Simulation summary

Within PET-OMat-S (machine-learned potential), trigonal CuNi3Ca2Si2 in P3m1, #156 is found to have a unit cell volume of 137.3 Å³, a number of atoms in the cell of 8 and a volume per atom of 17.16 Å³.
Within DFT (r2SCAN), tetragonal Mo8V in I4/mmm, #139 is found to have a unit cell volume (18 atoms) of 276.8 Å³ and a volume per atom of 15.38 Å³.
Within DFT (PBEsol), monoclinic Zn2Ag2TeO6 in C2/m, #12 is found to have a unit cell volume (Z = 2) of 306.5 Å³.
Within AM05, tetragonal Rh2Cr in I4/mmm, #139 is found to have a unit cell volume of 75.95 Å³, a number of atoms in the cell of 6 and a volume per atom of 12.66 Å³.
Cr2Ir3Rh9Pd2 in Fmm2 was studied in DFT (r2SCAN), where its unit cell volume equals 889.5 Å³ and its number of formula units Z equals 4.
rhombohedral YCoO3 (yttrium cobaltite) in R-3c, #167 was studied in DFT (PBE), where its unit cell volume (hexagonal axes) equals 312.3 Å³ and its number of atoms in the cell equals 30.
B20 osmium monosilicide was studied in r2SCANh, where its unit cell volume (8 atoms) equals 106.6 Å³.
Within DFT (r2SCAN), rhombohedral YCaSe2 in R-3m, #166 is found to have a unit cell volume (hexagonal axes, 12 atoms) of 297.5 Å³.